When Bi3Cu9Cd3SnS13 [R3] (temperature: 300) is calculated with Boltzmann equation in r2SCAN, the r2SCAN BTE lattice thermal conductivity at 300 K, averaged over x, y and z is 0.79 W/m-K, the smallest eigenvalue of the κL tensor at 300 K (r2SCAN-BTE) is 0.78 W/m-K, the highest-to-lowest directional ratio of lattice thermal conductivity κl at 300 K obtained by solving the BTE with r2SCAN force constants is 1.06, the mean relative phonon linewidth at 300 K (r2SCAN) is 4.5 % and the relative coherence contribution to the lattice thermal conductivity at 300 K (r2SCAN) is 27 %. When NaInSb2 [P-421m] (temperature: 300) is calculated with Boltzmann equation in r2SCAN+rVV10, the r2SCAN BTE lattice thermal conductivity at 300 K, averaged over x, y and z is 1.30 W/m-K, the smallest eigenvalue of the κL tensor at 300 K (r2SCAN-BTE) is 0.56 W/m-K, the highest-to-lowest directional ratio of lattice thermal conductivity κl at 300 K obtained by solving the BTE with r2SCAN force constants is 2.99, the mean relative phonon linewidth at 300 K (BTE, r2SCAN) is 4.70 % and the relative coherence contribution to the lattice thermal conductivity at 300 K (BTE, r2SCAN) is 8.18 %. When calcite-type AlBO3 [R-3c] (temperature: 300) is calculated with Boltzmann equation in r2SCAN, the r2SCAN BTE lattice thermal conductivity at 300 K, averaged over x, y and z is 44.33 W/m-K, the lattice thermal conductivity along the least conductive direction at 300 K (r2SCAN) is 42.6 W/m-K, the highest-to-lowest directional ratio of lattice thermal conductivity κl at 300 K obtained by solving the BTE with r2SCAN force constants is 1.06, the mean relative phonon linewidth at 300 K (BTE, r2SCAN) is 0.50 % and the relative coherence contribution to the lattice thermal conductivity at 300 K (BTE, r2SCAN) is 1.00 %. When K2HgZn2SiTe6 [C2/c] (temperature: 300) is calculated with Boltzmann equation in r2SCAN, the r2SCAN BTE lattice thermal conductivity at 300 K, averaged over x, y and z is 0.29 W/m-K, the smallest eigenvalue of the κL tensor at 300 K (r2SCAN-BTE) is 0.20 W/m-K, the highest-to-lowest directional ratio of lattice thermal conductivity κl at 300 K obtained by solving the BTE with r2SCAN force constants is 1.75, the mean relative phonon linewidth at 300 K (r2SCAN) is 6.7 % and the relative coherence contribution to the lattice thermal conductivity at 300 K (r2SCAN) is 52 %.